DFT results

| Compound | Space group | Method | Result |
|---|---|---|---|
| LiNa2K3I6 | C2/m | r²SCAN+rVV10 | volume of the conventional unit cell 875.8 Å³; number of formula units Z 2; volume per atom 36.49 Å³ |
| V2Ta2CN3 | Pm | MACE-MPA-0 (machine-learned potential) | volume of the conventional unit cell 80.45 Å³; number of atoms in the cell 8; volume per atom 10.06 Å³ |